At the r²SCAN level, a (010)-oriented Sr2VN3 surface in C2/c (terminated by 2 Sr, with 2 N beneath, from the bulk band edges) shows a surface electron affinity (EA) of 0.54 eV.

At the r²SCAN+rVV10 level, the (010) surface of stibioclaudetite (SbAsO3) in P21/c (ending in AsO over SbO, from the bulk band edges) shows a surface electron affinity (EA) of 2.13 eV.